According to PBEsol, orthorhombic MgY2Ag (Ima2, no. 46) has a cell volume per atom of 24.7 Å³ per atom. According to phonons at Γ and the response to a field (r2SCAN), spinel zinc indate has a static dielectric constant used in AMSET of 10.5 and an effective polar-mode energy Epo of 66 meV. At the r2SCAN+rVV10 level, C4H5IN4O2 (P-1) shows a number of electrons in occupied 2p states per C atom of 2.8, a mean energy of the filled carbon 2p states measured from the valence band edge of -4.53 eV, a number of electrons in occupied 1s states per H atom of 0.7, a mean energy of the filled hydrogen 1s states measured from the valence band edge of -4.64 eV, a number of electrons in occupied 2p states per O atom of 4.4 and a mean energy of the filled oxygen 2p states measured from the valence band edge of -3.24 eV. According to r²SCAN, orthorhombic Dy2OS2 (Pnma, no. 62) has a highest lattice vibrational frequency of 539 1/cm, a maximum ωLO(Γ) of 539 1/cm, a centroid of the phonon DOS of 228 1/cm, a ΘD from the first moment of the phonon DOS of 437 K, a largest frequency gap in the phonon band structure of 43 1/cm and a vibrational energy at 0 K of 42.4 meV atom⁻¹.